Computed values

At the r²SCAN with HSE06 band edges level, interstitial H in Ba2NH (R-3m) (in the growth that favours it most) shows an E<sub>form</sub> at the VBM (q = +1) of -1.23 eV and an E<sub>form</sub> at the VBM (q = -1) of 2.12 eV.

At the r²SCAN with HSE06 band edges level, a Mg vacancy in monoclinic SrLaMgTaO<sub>6</sub> (Pc, no. 7) (in the growth that favours it most) shows an E<sub>form</sub> at the VBM (q = -2) of 7.00 eV.

According to r²SCAN with HSE06 band edges, an O atom occupying a N lattice site in rhombohedral In<sub>2</sub>(CN<sub>2</sub>)<sub>3</sub> (R-3c, no. 167) (in equilibrium with the phases into which the crystal would decompose) (remark: further charges may be stable) has an E<sub>form</sub> at the VBM (q = +1) of -0.68 eV and an E<sub>form</sub> at the VBM (q = -1) of 5.53 eV.

According to r²SCAN+rVV10 with HSE06 band edges, a Ba vacancy in monoclinic BaSe<sub>2</sub> (barium diselenide) (C2/c, no. 15) (in the growth that favours it most) (remark: further charges may be stable) has an E<sub>form</sub> at the VBM (q = +2) of 1.61 eV, an E<sub>form</sub> at the VBM (q = +1) of 1.67 eV, an E<sub>form</sub> at the VBM (q = 0) of 2.19 eV, an E<sub>form</sub> at the VBM (q = -1) of 2.82 eV and an E<sub>form</sub> at the VBM (q = -2) of 3.78 eV.